CmSe2 in Fm-3m / rMS-RPBEl / unit cell volume (12 atoms) 323.6 Å³ / volume per atom 26.97 Å³
dihafnium sulfide (Hf2S) in P6_3/mmc, #194 / r2SCAN meta-GGA / unit cell volume (Z = 2) 115.5 Å³
NbMo7F48 in Immm / HSE06+D3 / unit cell volume 2045 Å³ / number of formula units Z 2 / volume per atom 18.26 Å³
MnRb2Br4 in I4/mmm, #139 / r2SCAN+U / unit cell volume 489.9 Å³ / number of atoms in the cell 14
TiGe in Pnma / r2SCAN meta-GGA / unit cell volume 127.5 Å³ / number of formula units Z 4
Pr2GeBr2 in P-3m1, #164 / r2SCAN+rVV10 / unit cell volume 160.2 Å³ / number of formula units Z 1 / volume per atom 32.05 Å³
platinum (Pt) in Fm-3m, #225 / r2SCAN meta-GGA / unit cell volume (4 atoms) 61.16 Å³
hexagonal cadmium(II) sulfide / CHGNet 0.3.0+D3(BJ) (machine-learned potential) / unit cell volume 101.2 Å³ / number of formula units Z 2
Al2Mg in P-3m1, #164 / DFT-LDA / unit cell volume (Z = 1) 53.11 Å³
CuCo4Ti3 in R-3m, #166 / DFT (PBEsol) / unit cell volume (hexagonal axes) 287.3 Å³ / number of atoms in the cell 24 / volume per atom 11.97 Å³
Co2SrGeO6 in P2_1/c, #14 / r2SCAN+U / unit cell volume (40 atoms) 493.2 Å³ / volume per atom 12.33 Å³
Li2NaF3 in Immm, #71 / HSE06 hybrid DFT / unit cell volume 119.9 Å³ / number of formula units Z 2
Cd12Se9Te2S in Cm, #8 / SCAN / unit cell volume 1400 Å³ / number of atoms in the cell 48
Th3O4NF in Imm2, #44 / HSE06 hybrid DFT / unit cell volume (18 atoms) 266.2 Å³
GaAlP2 in P-4m2, #115 / PET-OMAD-S+D3(BJ) (machine-learned potential) / unit cell volume 79.06 Å³ / number of formula units Z 1
Cd8ZnMgSe10 in Pm, #6 / DFT (PBE) / unit cell volume (20 atoms) 577.6 Å³
Ni2CuSn in P-6m2 / RPBE / unit cell volume 64.34 Å³ / number of atoms in the cell 4
PtTaSi in Pnma, #62 / r2SCAN meta-GGA / unit cell volume (Z = 4) 181.0 Å³
ordered Cs0.5Rb0.5F in Fm-3m, #225 / r2SCAN+rVV10 / unit cell volume (16 atoms) 337.3 Å³
chlorine oxide trifluoride (ClOF3) in P2_1/m, #11 / r2SCAN+rVV10 / unit cell volume (10 atoms) 140.4 Å³ / volume per atom 14.04 Å³
ZnScLa2 in Imm2, #44 / r2SCAN meta-GGA / unit cell volume 226.4 Å³ / number of formula units Z 2
Cs2AgH3 in C2/m / r2SCAN meta-GGA / unit cell volume (24 atoms) 624.5 Å³
Pt2YMg in Fm-3m, #225 / PET-MAD-S 1.6 (machine-learned potential) / unit cell volume 301.3 Å³ / number of formula units Z 4 / volume per atom 18.83 Å³
SnGe7 in Cm / PET-OMat-S (machine-learned potential) / unit cell volume (16 atoms) 408.1 Å³ / volume per atom 25.51 Å³
In3BiTa4O16 in P1 / DFT (PBEsol) / unit cell volume 298.3 Å³ / number of atoms in the cell 24 / volume per atom 12.43 Å³
Ta2ReS5Se in Cm / rVV10 / unit cell volume (18 atoms) 353.7 Å³
Bi2Zn3 in Pn-3m, #224 / DFT (PBE) / unit cell volume (Z = 2) 285.4 Å³ / volume per atom 28.54 Å³
Hg2AsO3 in P-31m, #162 / r2SCAN+rVV10 / unit cell volume 265.6 Å³ / number of atoms in the cell 12
NiV in P4/mmm, #123 / r2SCAN meta-GGA / unit cell volume (Z = 1) 23.15 Å³ / volume per atom 11.57 Å³
Ru4PrBaSi2As2 in P4/mmm, #123 / r2SCAN meta-GGA / unit cell volume 194.8 Å³ / number of atoms in the cell 10
Cs3TeO4H in P-43m, #215 / r2SCAN meta-GGA / unit cell volume (Z = 1) 243.8 Å³
AlLuLa2O6 in Pm, #6 / DFT (PBEsol) / unit cell volume 157.0 Å³ / number of formula units Z 1